DFT results

Task: estimate the r2SCAN shifted to the HSE06 gap result for the aluminum ruthenium oxide AlRuO4 [#14].
Answer: theoretical onset above band gap 0.12 eV, onset of direct absorption at 10 per μm 2.07 eV, direct absorption at 589 nm 17 per μm and efficiency of an ideal solar cell 0.5 μm thick by direct absorption 23.2 %

Q: What does r2SCAN+U+rVV10 shifted to the HSE06 gap give for the sodium vanadium bromide NaVBr4 [#2]?
A: The theoretical onset above band gap is 0.17 eV, the onset of direct absorption at 10 per μm is 2.90 eV, the direct absorption at 589 nm is 0.00 per μm and the efficiency of an ideal solar cell 0.5 μm thick by direct absorption is 10.0 %.

Task: estimate the r2SCAN+rVV10 shifted to the HSE06 gap result for K3AlAs2 [P-1].
Answer: theoretical onset above band gap 0.28 eV, onset of direct absorption at 10 per μm 2.63 eV, direct absorption at 589 nm 5.3 per μm and efficiency of an ideal solar cell 0.5 μm thick by direct absorption 23.9 %

Task: estimate the r2SCAN+rVV10 shifted to the HSE06 gap result for the lithium ruthenium chloride LiRuCl6 [#12].
Answer: theoretical onset above band gap 0.08 eV, onset of direct absorption at 10 per μm 1.94 eV, direct absorption at 589 nm 36 per μm and efficiency of an ideal solar cell 0.5 μm thick by direct absorption 27.5 %